{"compound": "Ga4NbO8", "space_group": "C2/m", "method": "r2SCAN and PBEsol+U", "static permittivity": 14}
{"compound": "AlIn2F9", "space_group": "P321", "system": "electrons in the conduction band", "method": "HSE06+SOC", "Seebeck coefficient at 300 K (doping 1e+18 per cm³) [μV/K]": -408, "Seebeck coefficient at 300 K (doping 1e+19 per cm³) [μV/K]": -217, "Seebeck coefficient at 300 K (doping 1e+20 per cm³) [μV/K]": -71}
{"compound": "CuZr2Si4", "space_group": "Cmcm", "method": "r2SCAN", "mean Bader basin volume (Zr) [Å³]": 13.7, "mean Bader basin volume (Cu) [Å³]": 12.4, "mean Bader basin volume (Si) [Å³]": 18.0}
{"compound": "GaAuI4", "space_group": "I-4", "method": "PBEsol", "calculated smallest direct gap [eV]": 1.765}
{"compound": "C9H4CoN2O4", "space_group": "P2_1/c", "method": "HSE06", "calculated layer band gap [eV]": 4.22}
{"compound": "C18H26CuN4O4", "space_group": "P-1", "method": "r2SCAN+rVV10", "bulk modulus [GPa]": 14}
{"compound": "beta′-MoO3", "method": "r2SCAN", "electron Frohlich coupling": 2.34, "mean longitudinal polar phonon [meV]": 66}
{"compound": "CoZrGe2Si2", "space_group": "R3m", "method": "r2SCAN", "density [g/cm³]": 5.979, "mean distance to the nearest neighbour [Å]": 2.389, "lattice constant a [Å]": 3.732, "lattice constant c [Å]": 24.29, "mean distance from the Zr site to its 8 nearest neighbours [Å]": 2.838}